First-principles data

r2SCAN+rVV10 with HSE06 band edges gives cubic ZrO2(110)/cubic KZnF3(110) a valence offset (film less substrate) of 1.05 eV and a conduction offset (film less substrate) of -0.328 eV.
r2SCAN+rVV10 gives monoclinic CaPbSn2S4 [P2/m, monoclinic] a nearest neighbours (Ca–S) of 2.86 Å, a nearest neighbours (Sn–S) of 2.87 Å and a nearest neighbours (Pb–S) of 2.95 Å.
r2SCAN+SOC gives conduction electrons in orthorhombic ScNiP [Pnma, orthorhombic] (remark: The undoped crystal's own electrons and holes change the coefficient by 10 μV/K or more up to 10²⁰ per cm³ at 300 K, up to 10²¹ at 600 K and up to 10²¹ at 900 K, and the second set's often at heavier doping and lower temperature too. Those values hang on the overlap, and on giving electrons and holes the same relaxation time. r2SCAN can close a real gap. HSE06 gives these bands no gap) a Seebeck coefficient at 300 K (doping 1e+18 per cm³) of -37 μV/K, a Seebeck coefficient at 300 K (doping 1e+19 per cm³) of -42 μV/K, a Seebeck coefficient at 300 K (doping 1e+20 per cm³) of -70 μV/K and a Seebeck coefficient at 300 K (doping 1e+21 per cm³) of -64 μV/K.
r2SCAN gives tetragonal Rh5Ir4Zn [P4/mmm, tetragonal] a reflectance (450 nm) of 75 %, a reflectance (550 nm) of 77 %, a reflectance (633 nm) of 76 % and a reflectance (650 nm) of 76 %.